Simulation summary

Q: What does r²SCAN+D3(BJ)-ATM give for Li3Ti3Ir3Sn2Si (No. 44)?
A: The relative permittivity εr (electronic contribution, averaged over directions) is 17.45 and the direction-averaged n(0) is 4.177.

Q: What does r²SCAN+rVV10 give for BiFeO3(11-20)/GaP(110)?
A: The work per unit area to separate the interface into two free surfaces is 1.45 J m⁻², the shortest interfacial contact distance is 1.88 angstrom and the interface dipole Δ is -0.37 eV.

Task: estimate the r²SCAN+rVV10 with HSE06 band edges result for bismuth on the fluorine site in BaMgBiF (No. 129).
Answer: trap level Et − Ev (+2/+1) 0.45 eV, trap depth Ec − Et (+2/+1) 1.05 eV, trap level Et − Ev (+1/0) 0.58 eV, trap depth Ec − Et (+1/0) 0.92 eV, trap level Et − Ev (0/−1) 1.15 eV and trap depth Ec − Et (0/−1) 0.35 eV

Q: What does r²SCAN+U give for Ca2Fe3O8 (No. 2)?
A: The elastic tensor component C44 is 30.3 GPa, the elastic tensor component C55 is 51.9 GPa, the elastic tensor component C66 is 68.4 GPa, the elastic tensor component C14 is 4.0 GPa, the elastic tensor component C15 is -14.7 GPa and the elastic tensor component C16 is 5.4 GPa.

Q: What does HSE06 + SOC give for n-type conduction in Sr3Y(BO3)3 (BOYS) (No. 148)?
A: The Seebeck coefficient α for a doping density of 1e+18/cm³ at 600 K is -499 μV/K, the Seebeck coefficient α for a doping density of 1e+19/cm³ at 600 K is -304 μV/K and the Seebeck coefficient α for a doping density of 1e+20/cm³ at 600 K is -128 μV/K.

Q: What does HSE06 hybrid DFT give for a (110) slab of Ta3In (No. 123) (9.6 Å slab)?
A: The calculated Eg is 0.00 eV.

Q: What does MACE-MPA-0 (machine-learned potential) give for BaZn2Si (No. 166)?
A: The wavenumber of the lowest-lying optical phonon at the Brillouin zone centre (negative if imaginary) is -67.86 cm⁻¹.

Q: What does r²SCAN+rVV10 with HSE06 band edges give for the MgGeAs2(001)/InN(11-20) heterointerface?
A: The valence band offset (MgGeAs2 relative to InN) is 0.98 eV and the conduction band offset (MgGeAs2 relative to InN) is 1.80 eV.